r2SCAN gives Ba2Nb2O7 (space group C2/m) a cell volume V of 448.2 Å³ and a number of atoms in the cell of 22.
r2SCAN predicts that Fe8Be8AlSi7 (space group I4mm) has a cell volume V of 462.7 Å³ and a number of atoms in the cell of 48.
PBEsol gives Li2CrOF5 (space group Cm) a cell volume V of 203.8 Å³ and a number of formula units Z of 2.
rVV10 predicts that NbBSe (space group R-3m) has a cell volume V (hexagonal axes, 18 atoms) of 278.2 Å³.
PET-MAD-S 1.6 (machine-learned potential) gives Sc4Sb2PS (space group Cmmm) a cell volume V (16 atoms) of 354.5 Å³ and a volume per atom of 22.16 Å³.
SevenNet-0 (machine-learned potential) predicts that Zr4InC2S (space group P-6m2) has a cell volume V (Z = 1) of 137.1 Å³ and a volume per atom of 17.13 Å³.
r2SCAN predicts that CoPd3 (space group Pnma) has a cell volume V (16 atoms) of 228.2 Å³ and a volume per atom of 14.26 Å³.
SCAN predicts that Ti2AgPdGa2 (space group P-6m2) has a cell volume V of 92.65 Å³ and a number of formula units Z of 1.
r2SCAN predicts that Ba4Mg3Al (space group P4/mmm) has a cell volume V (8 atoms) of 321.8 Å³.
WC predicts that In2BP2As (space group I-4m2) has a cell volume V (Z = 2) of 249.5 Å³ and a volume per atom of 20.79 Å³.
HISS+SOC gives Zn4STe3 (space group Amm2) a cell volume V (16 atoms) of 418.3 Å³.
PBE gives pyrite-type RhTe2 a cell volume V of 278.2 Å³ and a number of formula units Z of 4.
PBEsol gives Mn2Ni2Au (space group P4/mbm) a cell volume V (Z = 2) of 127.3 Å³.
r2SCAN+D3(BJ) predicts that SbH4Br (space group P4/nmm) has a cell volume V (Z = 2) of 179.1 Å³.
r2SCANh gives CuInSiS4 (space group I-4) a cell volume V of 304.6 Å³, a number of formula units Z of 2 and a volume per atom of 21.76 Å³.
PBEsol gives Fe2Cu4Al5In3 (space group C2) a cell volume V of 425.5 Å³, a number of atoms in the cell of 28 and a volume per atom of 15.20 Å³.